Computed values

According to r²SCAN+rVV10 with HSE06 band edges, N_{Se} in ordered W0.875Mo0.125Se2 (space group P-6m2, #187) (6n position, fractional coordinates 0.83, 0.17, 0.13) has a transition level ε(0/-) measured from the VBM of 0.33 eV and a transition level ε(0/-) measured down from the CBM of 1.16 eV. At the r²SCAN+rVV10 with HSE06 band edges level, interstitial Rb in RbPaS3 (space group Pm-3m) (remark: further charges may be stable) shows a transition level ε(+/0) measured from the VBM of 1.72 eV and a transition level ε(+/0) measured down from the CBM of 0.40 eV. According to HSE06, In_{Sn} in Sn2O(SO4) (space group P-421c, #114) (Wyckoff position 8e at (0.02, 0.29, 0.76)) has a transition level ε(3+/+) measured from the VBM of 0.97 eV, a transition level ε(3+/+) measured down from the CBM of 3.62 eV, a transition level ε(+/-) measured from the VBM of 1.89 eV and a transition level ε(+/-) measured down from the CBM of 2.71 eV. At the HSE06 level, F on S's site in AuGaS2 (space group Cc) (site 4a at 0.17 0.38 0.18) shows a transition level ε(+/-) measured from the VBM of 1.16 eV, a transition level ε(+/-) measured down from the CBM of 0.99 eV, a transition level ε(-/3-) measured from the VBM of 2.11 eV and a transition level ε(-/3-) measured down from the CBM of 0.03 eV. At the HSE06 level, C on As's site in K2LiInAs2 (space group Cmce) (site 8e at 0.25 0.4 0.25) shows a transition level ε(+/0) measured from the VBM of 0.17 eV, a transition level ε(+/0) measured down from the CBM of 1.24 eV, a transition level ε(0/-) measured from the VBM of 0.76 eV and a transition level ε(0/-) measured down from the CBM of 0.66 eV. At the r²SCAN with HSE06 band edges level, F_{O} in ScVO4 (space group Cmcm, #63) (at (0, 0.24, 0.04), Wyckoff 8f) (remark: further charges may be stable) shows a transition level ε(+/0) measured from the VBM of 3.35 eV and a transition level ε(+/0) measured down from the CBM of 1.28 eV. At the r²SCAN+rVV10 with HSE06 band edges level, F_{Te} in Cd3BeTe4 (space group I-42m, #121) shows a transition level ε(+/-) measured from the VBM of 0.97 eV and a transition level ε(+/-) measured down from the CBM of 1.09 eV. At the r²SCAN with HSE06 band edges level, F on O's site in BaSr4Au2O8 (space group I4/mmm) shows a transition level ε(+/-) measured from the VBM of 1.73 eV and a transition level ε(+/-) measured down from the CBM of 1.29 eV. According to HSE06, Cu_{Si} in amorphous La2Si2O7 (site average) (remark: this method failed its lab check; a learned potential made the glass) has a transition level ε(-/2-) measured from the VBM of 1.91 eV, a transition level ε(-/2-) measured down from the CBM of 3.93 eV, a transition level ε(2-/3-) measured from the VBM of 3.83 eV and a transition level ε(2-/3-) measured down from the CBM of 2.00 eV. At the DD-RSH-CAM level, V_{S} in Cu2HgSiS4 (space group Pmn21, #31) (Wyckoff position 2a (0, 0.36, 0.09)) shows a transition level ε(0/-) measured from the VBM of 1.76 eV, a transition level ε(0/-) measured down from the CBM of 0.38 eV, a transition level ε(-/2-) measured from the VBM of 2.10 eV and a transition level ε(-/2-) measured down from the CBM of 0.04 eV. According to PBE0, the Sc_{Hf}–Ta_{Hf} pair in HfO2 (space group Pca21, #29) (remark: some electrons of Sc_Hf–Ta_Hf(-4) may be the host's own; some electrons of Sc_Hf–Ta_Hf(-5) may be the host's own; Sc_Hf–Ta_Hf(-5) may not be converged) has a transition level ε(4-/5-) measured from the VBM of 6.11 eV. According to r²SCAN with HSE06 band edges, P_{S} in Hf2N2S (space group P-3m1, #164) has a transition level ε(0/-) measured from the VBM of 0.01 eV and a transition level ε(0/-) measured down from the CBM of 1.75 eV. At the HSE06 level, O_{P} in chalcopyrite-type BeSiP2 (remark: further charges may be stable) shows a transition level ε(+/-) measured from the VBM of 1.52 eV and a transition level ε(+/-) measured down from the CBM of 0.35 eV. According to HSE06, Ni_{Ta} in AlTaO4 (space group Pbcn, #60) (remark: further charges may be stable) has a transition level ε(+/2-) measured from the VBM of 1.05 eV, a transition level ε(+/2-) measured down from the CBM of 3.91 eV, a transition level ε(2-/3-) measured from the VBM of 1.78 eV and a transition level ε(2-/3-) measured down from the CBM of 3.18 eV. At the HSE06 level, La_{Sr} in Ruddlesden-Popper Sr2TiO4 shows a transition level ε(+/0) measured from the VBM of 3.52 eV and a transition level ε(+/0) measured down from the CBM of 0.00 eV. According to r2SCAN, La_{Ta} in amorphous Ta2O5 (site average) (remark: the same calculation in HSE06 failed its lab check; a learned potential made the glass) has a transition level ε(0/-) measured from the VBM of 1.48 eV, a transition level ε(-/2-) measured from the VBM of 0.71 eV and a transition level ε(0/2-) measured from the VBM of 1.10 eV.